rock-salt MgO was studied in LAK, where its unit cell volume (8 atoms) equals 74.26 Å³.
monoclinic In<sub>3</sub>Ga<sub>2</sub>N<sub>2</sub>As<sub>3</sub> [Cm] was studied in MACE-MPA-0 (machine-learned potential), where its unit cell volume equals 420.7 Å³ and its number of atoms in the cell equals 20.
triclinic K<sub>2</sub>Mn(SO<sub>4</sub>)<sub>2</sub>·2H<sub>2</sub>O [P-1] was studied in HSEsol, where its unit cell volume equals 443.8 Å³ and its number of atoms in the cell equals 38.
Within DFT-HSE06, tetragonal CaPtMnSi<sub>2</sub> [I-4m2] is found to have a unit cell volume of 175.9 Å³ and a number of formula units Z of 2.
Within DFT-PBEsol, Sc4N3F3 [C2] is found to have a unit cell volume (Z = 2) of 253.4 Å³.
Within r2SCAN+rVV10, trigonal RbBiMgNiO<sub>6</sub> [P312] is found to have a unit cell volume (Z = 1) of 158.3 Å³.
cubic Hg<sub>4</sub>Se<sub>3</sub>S [P-43m] was studied in DFT-PBEsol, where its unit cell volume (8 atoms) equals 224.9 Å³.
NaBaBO3 [C2/m] was studied in WC, where its unit cell volume (Z = 4) equals 320.7 Å³ and its volume per atom equals 13.36 Å³.
wurtzite CdSe was studied in DFT-PBEsol, where its unit cell volume equals 112.9 Å³, its number of formula units Z equals 2 and its volume per atom equals 28.23 Å³.
Within DFT-HSE06, tetragonal Co<sub>2</sub>PtPdSi<sub>2</sub> [P4mm] is found to have a unit cell volume of 74.25 Å³ and a number of formula units Z of 1.
Within DFT-PBEsol, tetragonal LiLuF<sub>4</sub> [I4<sub>1</sub>/a] is found to have a unit cell volume (24 atoms) of 275.5 Å³.
trigonal ZnSiN<sub>2</sub> [P3m1] was studied in r2SCAN+D3(BJ)-ATM, where its unit cell volume equals 41.48 Å³ and its number of atoms in the cell equals 4.